Computed values

formula & symmetry & functional & calculated single-layer band gap [eV] \\
\hline
C12H8MnN8 & #4 & hybrid DFT (HSE06) & 3.24 \\